TaZn2 (P63/mmc) by DFT-r2SCAN → rms displacement along one axis at 0 K (Ta) 0.028 Å, rms displacement along one axis at 0 K (Zn) 0.040 Å
AlInZnTe2Se2 (No. 1) by r2SCAN+rVV10 → rms displacement along one axis at 0 K (Zn) 0.050 Å, rms displacement along one axis at 0 K (In) 0.042 Å, rms displacement along one axis at 0 K (Al) 0.054 Å, rms displacement along one axis at 0 K (Te) 0.040 Å, rms displacement along one axis at 0 K (Se) 0.045 Å
AgB2O4 (No. 122) by DFT-r2SCAN → rms displacement along one axis at 0 K (Ag) 0.035 Å, rms displacement along one axis at 0 K (B) 0.049 Å, rms displacement along one axis at 0 K (O) 0.050 Å
Fe3Zr2Si (No. 194) by DFT-r2SCAN → rms displacement along one axis at 0 K (Zr) 0.035 Å, rms displacement along one axis at 0 K (Fe) 0.038 Å, rms displacement along one axis at 0 K (Si) 0.047 Å
Y2CoPdO6 (P21/c) by r2SCAN+U → rms displacement along one axis at 0 K (Y) 0.036 Å, rms displacement along one axis at 0 K (Co) 0.038 Å, rms displacement along one axis at 0 K (Pd) 0.029 Å, rms displacement along one axis at 0 K (O) 0.055 Å
aluminum monoselenide (No. 187) by r2SCAN+rVV10 → rms displacement along one axis at 0 K (Al) 0.055 Å, rms displacement along one axis at 0 K (Se) 0.046 Å
diindium pentatelluride(I) by r2SCAN+rVV10 → rms displacement along one axis at 0 K (In) 0.047 Å, rms displacement along one axis at 0 K (Te) 0.045 Å
β-Y2NCl3 (C2/m) by DFT-r2SCAN → rms displacement along one axis at 0 K (Y) 0.039 Å, rms displacement along one axis at 0 K (N) 0.056 Å, rms displacement along one axis at 0 K (Cl) 0.055 Å
rock salt scandium monosulfide (No. 225) by DFT-r2SCAN → rms displacement along one axis at 0 K (Sc) 0.050 Å, rms displacement along one axis at 0 K (S) 0.047 Å
Pu3BiNa4S8 (No. 166) by DFT-r2SCAN → rms displacement along one axis at 0 K (Na) 0.074 Å, rms displacement along one axis at 0 K (Bi) 0.035 Å, rms displacement along one axis at 0 K (Pu) 0.032 Å, rms displacement along one axis at 0 K (S) 0.054 Å
MgCd3Te4 (P-43m) by r2SCAN+rVV10 → rms displacement along one axis at 0 K (Mg) 0.064 Å, rms displacement along one axis at 0 K (Cd) 0.049 Å, rms displacement along one axis at 0 K (Te) 0.043 Å
CdMgSe2 (No. 115) by r2SCAN+rVV10 → rms displacement along one axis at 0 K (Mg) 0.061 Å, rms displacement along one axis at 0 K (Cd) 0.047 Å, rms displacement along one axis at 0 K (Se) 0.046 Å